Simulation summary

Calculations on Si0.278C0.722:H glass (21 at.% H, mass density 2.175 g cm⁻³) with r2SCAN+rVV10 (remark: a learned potential made the glass) yield a Young's modulus of 143.907 GPa, a mean coordination of 3.514, a mean bond length of 1.752 Å, a formation energy of 0.334 eV/atom and a pressure of 0.236 GPa.

With r2SCAN+rVV10, we obtain for SiN0.562 glass (mass density 2.738 g cm⁻³) (remark: a learned potential made the glass) a Young's modulus of 179.368 GPa, a mean coordination of 3.640, a mean bond length of 1.993 Å, a formation energy of -0.516 eV/atom and a pressure of 0.856 GPa.